SnTiAu2 (P4/mmm, no. 123)
functional: r²SCAN
formation energy: -0.25 eV atom⁻¹

Pt2YO4 (I41/a, no. 88)
functional: r²SCAN
formation energy: -1.82 eV atom⁻¹

SrRhTeO6 (P312)
functional: r²SCAN
formation energy: -1.62 eV atom⁻¹

MnBa4As4 (P42/nmc, no. 137)
functional: r2SCAN+rVV10
formation energy: -1.15 eV atom⁻¹

RhNbP2 (Pnma, no. 62)
functional: r²SCAN
formation energy: -0.91 eV atom⁻¹

Zr3Si (Pm-3n, no. 223)
functional: SevenNet-l3i5 (machine-learned potential)
formation energy: -0.47 eV atom⁻¹
expt.: Zr3Si (P42/n): formation enthalpy = -52 kcal/mol (single crystal, 298.15 K)

NbTaN2 (Fmmm, no. 69)
functional: HSE06
formation energy: -0.68 eV atom⁻¹

CeSr2Tl3Se6 (C2/m, no. 12)
functional: r2SCAN+rVV10
formation energy: -1.39 eV atom⁻¹

Ba3Mn2ZrO9 (P63/mmc)
functional: r2SCAN+U
formation energy: -2.94 eV atom⁻¹

In5AuSr2 (Cmcm, no. 63)
functional: r²SCAN
formation energy: -0.53 eV atom⁻¹

RbAg2Cd2Cl7 (I4/mmm)
functional: r2SCAN+rVV10
formation energy: -1.31 eV atom⁻¹

ZrFe2Sr3O9 (P-3m1, no. 164)
functional: r2SCAN+U
formation energy: -2.69 eV atom⁻¹

Ga2Ag3Sr (P6/mmm, no. 191)
functional: SCAN
formation energy: -0.27 eV atom⁻¹

Cd5ZnSSe5 (P3m1)
functional: PET-MAD-S 1.6 (machine-learned potential)
formation energy: -0.76 eV atom⁻¹

defect chalcopyrite Ga2HgSe4 (I-4, no. 82)
functional: r2SCAN+rVV10
formation energy: -0.60 eV atom⁻¹

RuSr3O5 (C2/c, no. 15)
functional: r²SCAN
formation energy: -2.45 eV atom⁻¹

V6AlSb (Pm-3)
functional: r²SCAN
formation energy: -0.22 eV atom⁻¹

KP3 (I4/mcm, no. 140)
functional: RPA@r2SCAN
remark: doubtful: it includes the strain energy of another functional's geometry
formation energy: 0.07 eV atom⁻¹

C17H12Cl2N2O2Pb (P-1, no. 2)
functional: r2SCAN+rVV10
formation energy: -0.18 eV atom⁻¹

ZnS (P3m1, no. 156)
functional: r²SCAN
formation energy: -0.98 eV atom⁻¹
expt.: ZnS (β, F-43m): formation enthalpy = -203 kJ/mol

BaB2SiS6 (P1)
functional: PET-MAD-S 1.6 (machine-learned potential)
formation energy: -1.07 eV atom⁻¹

Cu6PdSr2Si (R-3m, no. 166)
functional: r²SCAN
formation energy: -0.18 eV atom⁻¹

Zn2Rh7Y3 (R-3m, no. 166)
functional: r²SCAN
formation energy: -0.68 eV atom⁻¹

VPdRbS4 (I4/mcm, no. 140)
functional: r2SCAN+rVV10
formation energy: -0.98 eV atom⁻¹